Formula, Symmetry, Case, Method, Remark, Result
tetragonal Zn3MgS4, I-42m, "v_S, growth conditions most conducive to defect formation", r2SCAN with HSE06 band edges, -, ΔEf(q = +2) with the Fermi energy at the VBM -1.42 eV; ΔEf(q = +1) with the Fermi energy at the VBM 0.63 eV; ΔEf(q = 0) with the Fermi energy at the VBM 2.23 eV; ΔEf(q = -1) with the Fermi energy at the VBM 5.45 eV; ΔEf(q = -2) with the Fermi energy at the VBM 8.97 eV
TaN(10-10) [P-6m2]/fcc Pt(111), -, -, r2SCAN+rVV10, -, work of separation W_sep 2.36 J/m^2; shortest film–substrate distance 2.06 Å; Φ(film) − Φ(substrate) -0.283 eV
trigonal Cr5Ba5O14, P-3m1, "W_Cr (site 3 of 3), 1 out of 5", LDA+U, not the ground state, M_tot per cell 10 μB; largest single-site spin moment (m_max) 2.879 μB
monoclinic MoYbSr2O6, P2_1/c, -, r2SCAN+U, -, magnetic moment 0.0 μB per atom
C14H9CuN6S, P-1, -, r2SCAN+rVV10, -, volume 10 Å3/atom
rhombohedral NiZnLa2O6, R-3, -, "Meep, on r2SCAN+U with the gap of HSE06", -, wire-grid polarizer extinction ratio at 365 nm 28.8 dB; wire-grid polarizer transmittance at 365 nm 65 %
monoclinic OsGdLi4O6, C2, -, DFT (r2SCAN), -, hole effective mass at 7° from the a axis 13 m_0; hole effective mass along [010] 15 m_0; mh at 7° to the (001) plane normal 38 m_0
ZrZnSn2, P4/mmm, -, hybrid DFT (HSE06), -, lowest zone-center optical phonon frequency (negative if imaginary) 66.03 1/cm
tetragonal ZnRhNiZr, I-4m2, -, DFT (r2SCAN), -, Zr 4d contribution to N(EF) in states per eV per Zr atom 0.53; Ni 3d contribution to N(EF) in states per eV per Ni atom 0.24; Rh 4d contribution to N(EF) in states per eV per Rh atom 0.20; Zn 3d contribution to N(EF) in states per eV per Zn atom 0.009
rhombohedral InLiNa2Br6, R3, -, DFT-PBEsol, -, volume 29 Å3/atom
tetragonal HgCdS2, P-4m2, under 4 GPa, Stillinger-Weber (force field), -, lowest zone-center optical phonon frequency (negative if imaginary) 60.65 1/cm
Gd4Zr3O12, P1, -, DFT (r2SCAN), -, per-atom electron population of the occupied Gd(5d) states 1.2; barycentre of the filled part of the Gd 5d band referenced to the valence band edge Ev -2.45 eV; per-atom electron population of the occupied Gd(4f) states 7.1; barycentre of the filled part of the Gd 4f band referenced to the valence band edge Ev -1.90 eV; per-atom electron population of the occupied Zr(4d) states 1.7; barycentre of the filled part of the Zr 4d band referenced to the valence band edge Ev -2.91 eV
orthorhombic vanadium pentoxide, Pmmn, electron carriers, HSE06 with spin–orbit coupling, -, thermoelectric power at 900 K and a carrier density of 1e+18 cm⁻³ -781 μV K⁻¹; thermoelectric power at 900 K and a carrier density of 1e+19 cm⁻³ -583 μV K⁻¹; thermoelectric power at 900 K and a carrier density of 1e+20 cm⁻³ -385 μV K⁻¹; thermoelectric power at 900 K and a carrier density of 1e+21 cm⁻³ -193 μV K⁻¹
hexagonal MgB3F12, P6_3/m, -, r2SCAN+rVV10, -, maximum ρλ over the transport axes 815 ×10⁻¹⁶ Ω m²; transport spin polarization -100 %
rhombohedral CoMgF6, R-3, -, r2SCAN+U, -, per-atom electron population of the occupied Co(3d) states 6.6; barycentre of the filled part of the Co 3d band referenced to the valence band edge Ev -3.52 eV; per-atom electron population of the occupied F(2p) states 5.6; barycentre of the filled part of the F 2p band referenced to the valence band edge Ev -2.09 eV
monoclinic TlNa5S4, P2_1/m, -, DFT (r2SCAN), -, electron effective mass me* along the b direction 0.34 m_0; electron effective mass along a direction 14° from [100] 0.41 m_0; electron effective mass me* at 14° from the (001) normal 0.48 m_0